| Crystal | Space group | Theory | Result |
|---|---|---|---|
| Nb6VAl | Cmmm | r²SCAN | E_hull 68 meV per atom; cohesive energy (E_coh) 5.94 eV atom⁻¹; density of states at the Fermi level 0.94 per eV per atom; band value of the electronic specific heat coefficient 17.68 mJ/(mol K²); mass per unit volume 7.65 g/cm^3 |
| CaZn2Al5 | Immm | r²SCAN | E_hull 55 meV per atom; cohesive energy (E_coh) 3.03 eV atom⁻¹; density of states at the Fermi level 0.25 per eV per atom; band value of the electronic specific heat coefficient 4.64 mJ/(mol K²); mass per unit volume 3.47 g/cm^3 |
| Sc2ZrCo9 | R-3m, no. 166 | r²SCAN | E_hull 29 meV per atom; cohesive energy (E_coh) 4.88 eV atom⁻¹; density of states at the Fermi level 1.09 per eV per atom; band value of the electronic specific heat coefficient 30.8 mJ/(mol K²); mass per unit volume 7.44 g/cm^3 |
| AgScCr2O7 | C2, no. 5 | r2SCAN+U | E_hull 79 meV per atom; density of states at the Fermi level 0.04 per eV per atom; band value of the electronic specific heat coefficient 1.1 mJ/(mol K²); mass per unit volume 4.14 g/cm^3 |
| Ti3Te5 | P-1 | r2SCAN+rVV10 | E_hull 9 meV per atom; cohesive energy (E_coh) 4.26 eV atom⁻¹; density of states at the Fermi level 0.48 per eV per atom; band value of the electronic specific heat coefficient 9.12 mJ/(mol K²); mass per unit volume 6.26 g/cm^3; ΔEf with SOC -0.845 eV atom⁻¹ |
| Ti3NbB4 | Amm2 | r²SCAN | E_hull 1 meV per atom; cohesive energy (E_coh) 6.54 eV atom⁻¹; density of states at the Fermi level 0.45 per eV per atom; band value of the electronic specific heat coefficient 8.40 mJ/(mol K²); mass per unit volume 5.38 g/cm^3 |
| CeFeH5 | Immm, no. 71 | r²SCAN | E_hull 32 meV per atom; cohesive energy (E_coh) 3.25 eV atom⁻¹; density of states at the Fermi level 0.42 per eV per atom; band value of the electronic specific heat coefficient 6.93 mJ/(mol K²); mass per unit volume 5.77 g/cm^3 |
| Ba2Pt4In3 | Cmce, no. 64 | r²SCAN | E_hull 64 meV per atom; cohesive energy (E_coh) 4.52 eV atom⁻¹; density of states at the Fermi level 0.40 per eV per atom; band value of the electronic specific heat coefficient 8.46 mJ/(mol K²); mass per unit volume 11.28 g/cm^3; ΔEf with SOC -0.699 eV atom⁻¹ |
| Ta3Rh7 | C2/m, no. 12 | r²SCAN | E_hull 19 meV per atom; cohesive energy (E_coh) 6.82 eV atom⁻¹; density of states at the Fermi level 0.66 per eV per atom; band value of the electronic specific heat coefficient 15.5 mJ/(mol K²); mass per unit volume 14.23 g/cm^3; ΔEf with SOC -0.622 eV atom⁻¹ |
| Y8C3N | R-3m, no. 166 | r2SCAN+rVV10 | E_hull 12 meV per atom; cohesive energy (E_coh) 5.87 eV atom⁻¹; density of states at the Fermi level 0.49 per eV per atom; band value of the electronic specific heat coefficient 13.8 mJ/(mol K²); mass per unit volume 4.72 g/cm^3 |
| CaLaNi2Sb2 | P6_3/mmc, no. 194 | r²SCAN | E_hull 45 meV per atom; cohesive energy (E_coh) 4.25 eV atom⁻¹; density of states at the Fermi level 0.45 per eV per atom; band value of the electronic specific heat coefficient 6.30 mJ/(mol K²); mass per unit volume 6.41 g/cm^3; ΔEf with SOC -0.846 eV atom⁻¹ |
| CsEuFeO3 | Cmcm | r2SCAN+U | E_hull 116 meV per atom; density of states at the Fermi level 0.42 per eV per atom; band value of the electronic specific heat coefficient 5.88 mJ/(mol K²); mass per unit volume 5.46 g/cm^3 |
| YIrCuGe2 | I-4m2, no. 119 | r²SCAN | E_hull 88 meV per atom; cohesive energy (E_coh) 5.19 eV atom⁻¹; density of states at the Fermi level 0.68 per eV per atom; band value of the electronic specific heat coefficient 8.05 mJ/(mol K²); mass per unit volume 9.41 g/cm^3; ΔEf with SOC -0.608 eV atom⁻¹ |
| BiGaAsO6 | P-31c, no. 163 | r²SCAN | E_hull 91 meV per atom; cohesive energy (E_coh) 4.23 eV atom⁻¹; density of states at the Fermi level 0.22 per eV per atom; band value of the electronic specific heat coefficient 4.68 mJ/(mol K²); mass per unit volume 7.27 g/cm^3; ΔEf with SOC -1.385 eV atom⁻¹ |
| Li3Mn2ScSe6 | C2/m, no. 12 | r²SCAN | E_hull 25 meV per atom; cohesive energy (E_coh) 3.80 eV atom⁻¹; density of states at the Fermi level 0.29 per eV per atom; band value of the electronic specific heat coefficient 8.3 mJ/(mol K²); mass per unit volume 4.60 g/cm^3 |
| TaNiRuIr | Pmmm, no. 47 | r²SCAN | E_hull 7 meV per atom; cohesive energy (E_coh) 6.97 eV atom⁻¹; density of states at the Fermi level 0.55 per eV per atom; band value of the electronic specific heat coefficient 5.16 mJ/(mol K²); mass per unit volume 15.99 g/cm^3; ΔEf with SOC -0.468 eV atom⁻¹ |
| SrCu2Al3 | Cmcm, no. 63 | r²SCAN | E_hull 0.0 meV per atom; cohesive energy (E_coh) 3.74 eV atom⁻¹; density of states at the Fermi level 0.19 per eV per atom; band value of the electronic specific heat coefficient 2.70 mJ/(mol K²); mass per unit volume 4.47 g/cm^3 |
| VMoSi4 | C2/m, no. 12 | r²SCAN | E_hull 38 meV per atom; cohesive energy (E_coh) 5.26 eV atom⁻¹; density of states at the Fermi level 0.34 per eV per atom; band value of the electronic specific heat coefficient 4.74 mJ/(mol K²); mass per unit volume 5.53 g/cm^3 |
| BaRhAl9 | P63/mmc | r²SCAN | E_hull 6 meV per atom; cohesive energy (E_coh) 4.01 eV atom⁻¹; density of states at the Fermi level 0.38 per eV per atom; band value of the electronic specific heat coefficient 9.8 mJ/(mol K²); mass per unit volume 3.86 g/cm^3 |
| Ca2Ni4Ge3Si | P-4m2, no. 115 | r²SCAN | E_hull 33 meV per atom; cohesive energy (E_coh) 4.46 eV atom⁻¹; density of states at the Fermi level 0.50 per eV per atom; band value of the electronic specific heat coefficient 11.8 mJ/(mol K²); mass per unit volume 5.90 g/cm^3 |
| Bi2IrO6 | P4_2/mnm, no. 136 | r²SCAN | E_hull 57 meV per atom; cohesive energy (E_coh) 4.20 eV atom⁻¹; density of states at the Fermi level 0.17 per eV per atom; band value of the electronic specific heat coefficient 3.69 mJ/(mol K²); mass per unit volume 9.25 g/cm^3; ΔEf with SOC -0.913 eV atom⁻¹ |
| Ba2GaSi | Amm2 | r²SCAN | E_hull 21 meV per atom; cohesive energy (E_coh) 3.39 eV atom⁻¹; density of states at the Fermi level 0.49 per eV per atom; band value of the electronic specific heat coefficient 4.60 mJ/(mol K²); mass per unit volume 4.59 g/cm^3 |
| CoMnTe6 | R-3, no. 148 | r²SCAN | E_hull 143 meV per atom; cohesive energy (E_coh) 2.77 eV atom⁻¹; density of states at the Fermi level 0.41 per eV per atom; band value of the electronic specific heat coefficient 7.68 mJ/(mol K²); mass per unit volume 6.93 g/cm^3; ΔEf with SOC -0.074 eV atom⁻¹ |
| Zr8CoNi2 | I4/mmm, no. 139 | r²SCAN | E_hull 114 meV per atom; cohesive energy (E_coh) 5.52 eV atom⁻¹; density of states at the Fermi level 0.86 per eV per atom; band value of the electronic specific heat coefficient 22.3 mJ/(mol K²); mass per unit volume 6.89 g/cm^3 |
| Sc4C2BiP | P-6m2, no. 187 | r²SCAN | E_hull 50 meV per atom; cohesive energy (E_coh) 5.54 eV atom⁻¹; density of states at the Fermi level 0.16 per eV per atom; band value of the electronic specific heat coefficient 2.96 mJ/(mol K²); mass per unit volume 5.29 g/cm^3; ΔEf with SOC -0.908 eV atom⁻¹ |
| MoZn | P2_1/m, no. 11 | r²SCAN | E_hull 98 meV per atom; cohesive energy (E_coh) 3.51 eV atom⁻¹; density of states at the Fermi level 0.40 per eV per atom; band value of the electronic specific heat coefficient 1.88 mJ/(mol K²); mass per unit volume 9.10 g/cm^3 |
| CrRh6Ir | P4/mmm, no. 123 | r²SCAN | E_hull 24 meV per atom; cohesive energy (E_coh) 5.48 eV atom⁻¹; density of states at the Fermi level 0.95 per eV per atom; band value of the electronic specific heat coefficient 18.00 mJ/(mol K²); mass per unit volume 13.03 g/cm^3; ΔEf with SOC -0.075 eV atom⁻¹ |
| Am2Ti3O8 | C2/m, no. 12 | r2SCAN+U | E_hull 26 meV per atom; density of states at the Fermi level 0.18 per eV per atom; band value of the electronic specific heat coefficient 5.5 mJ/(mol K²); mass per unit volume 7.41 g/cm^3; ΔEf with SOC -3.321 eV atom⁻¹ |
| Sc3Zr | Pmm2 | r²SCAN | E_hull 26 meV per atom; cohesive energy (E_coh) 4.42 eV atom⁻¹; density of states at the Fermi level 1.18 per eV per atom; band value of the electronic specific heat coefficient 11.08 mJ/(mol K²); mass per unit volume 3.86 g/cm^3 |
| V2NiPt8 | Immm, no. 71 | r²SCAN | E_hull 81 meV per atom; cohesive energy (E_coh) 5.74 eV atom⁻¹; density of states at the Fermi level 0.51 per eV per atom; band value of the electronic specific heat coefficient 13.2 mJ/(mol K²); mass per unit volume 17.46 g/cm^3; ΔEf with SOC -0.321 eV atom⁻¹ |
| Mg2Ir2Si | P4/mbm, no. 127 | r²SCAN | E_hull 39 meV per atom; cohesive energy (E_coh) 5.07 eV atom⁻¹; density of states at the Fermi level 0.44 per eV per atom; band value of the electronic specific heat coefficient 5.15 mJ/(mol K²); mass per unit volume 9.44 g/cm^3; ΔEf with SOC -0.573 eV atom⁻¹ |
| Ca3Ag7Ga4 | C2/m, no. 12 | r²SCAN | E_hull 34 meV per atom; cohesive energy (E_coh) 2.99 eV atom⁻¹; density of states at the Fermi level 0.39 per eV per atom; band value of the electronic specific heat coefficient 12.9 mJ/(mol K²); mass per unit volume 6.76 g/cm^3 |